Crystal  Space group  Functional  Result
hexagonal PtLa₆Sb₂  P6̄2m  r2SCAN+rVV10  energy above the hull (EAH) 36 meV per atom; E_coh 5.11 eV atom⁻¹; DOS at EF 0.71 per eV per atom; γ_bare 15.03 mJ/(mol K²); density ρ 7.51 g/cm3; formation energy E_f calculated with spin–orbit coupling (SOC) -0.986 eV atom⁻¹
tetragonal In₄Ag₈Sr  I4/mmm  DFT-r2SCAN  energy above the hull (EAH) 70 meV per atom; E_coh 2.75 eV atom⁻¹; DOS at EF 0.32 per eV per atom; γ_bare 9.8 mJ/(mol K²); density ρ 8.63 g/cm3